Computed values

Task: estimate the r²SCAN result for TiHfAs (space group I4/mmm, no. 139).
Answer: mean atoms-in-molecules (AIM) basin volume for Hf 16.1 Å3, mean atoms-in-molecules (AIM) basin volume for Ti 12.3 Å3 and mean atoms-in-molecules (AIM) basin volume for As 23.2 Å3